Computed values

| crystal | space group | functional | ZPE (MLIP) [meV per atom] | harmonic lattice entropy at 298 K from ML force field phonons [J/(mol K)] | experiment |
|---|---|---|---|---|---|
| CaAl$_{2}$O$_{4}$ | P2$_{1}$/c | a learned potential, harmonic, on a structure that the potential relaxed and DFT didn't | 83.2 | 110.6 | standard entropy 114.22 J/(mol K) (298 K) |